- CsBC in P-6m2: PET-OMat-S (machine-learned potential) conventional cell volume (3 atoms) 46.31 Å³
- Ba4OF6 in P63mc: HSE06 hybrid DFT cell volume V 450.3 Å³, number of atoms in the cell 22
- YRuGa5 in P4/mmm: r2SCAN meta-GGA unit cell volume (Z = 1) 126.1 Å³
- CsNaPdI2Br4 in I-4m2: r2SCAN meta-GGA unit cell volume 627.0 Å³, number of atoms in the cell 18
- YFeB2O6 in R-3: r2SCAN meta-GGA (remark: not the ground state) conventional cell volume (hexagonal axes, 30 atoms) 311.0 Å³
- wolframite-type magnesium molybdate: DFT-LDA unit cell volume (12 atoms) 125.2 Å³
- Sn2BiTeSe3 in C2: DFT (PBEsol) unit-cell volume (Z = 4) 823.0 Å³, volume per atom 29.39 Å³
- ilmenite-type magnesium metastannate in R-3: MACE-MPA-0 (machine-learned potential) cell volume V (hexagonal axes, 30 atoms) 351.0 Å³
- rock-salt RbCl in Fm-3m: PBE+D3(BJ) volume of the unit cell (8 atoms) 291.0 Å³
- InGa3Al2P4As2 in Cm: DFT (PBEsol) unit cell volume 524.8 Å³, number of formula units Z 2
- NbWMn2 in Fm-3m: DFT (PBEsol) conventional cell volume (16 atoms) 214.5 Å³, volume per atom 13.41 Å³
- Pd2PtF9 in P321: DFT (PBEsol) cell volume V 195.3 Å³, number of atoms in the cell 12, volume per atom 16.27 Å³
- Li2Sn2S3 in C2/m: r²SCAN+rVV10 unit cell volume (14 atoms) 298.2 Å³
- Sc3Hf2ZrIr6 in Cmmm: HSE03 cell volume V 410.1 Å³, number of atoms in the cell 24
- IBr3 in P-1: r²SCAN+D3(BJ) unit-cell volume 279.7 Å³, number of formula units Z 2
- Ba2SrTiSn2O9 in P-3m1: SevenNet-l3i5 (machine-learned potential) unit cell volume 208.1 Å³, number of atoms in the cell 15
- NbZrCoSi2 in C2/m: DFT (PBEsol) cell volume V (Z = 4) 294.8 Å³
- KLiSe in P4/nmm: DFT-LDA cell volume (6 atoms) 134.7 Å³, volume per atom 22.45 Å³
- orthorhombic LuFeO3: DFT (PBEsol) (remark: doubtful) unit-cell volume 203.4 Å³, number of formula units Z 4
- SnGeSi2O8 in P1: rigid-ion Morse (force field) cell volume V 199.2 Å³, number of formula units Z 1
- LiAlS2 (lithium aluminum disulfide) in P3m1: PET-MAD-S 1.6 (machine-learned potential) cell volume V 79.22 Å³, number of atoms in the cell 4, volume per atom 19.80 Å³
- HfUN2 in P4/mmm: HISS volume of the unit cell (4 atoms) 50.17 Å³, volume per atom 12.54 Å³
- GaVI2Cl in Cmcm: r²SCAN+rVV10 unit cell volume 573.0 Å³, number of formula units Z 4
- TiCu2 in Cmcm: r2SCAN meta-GGA cell volume (12 atoms) 157.4 Å³, volume per atom 13.12 Å³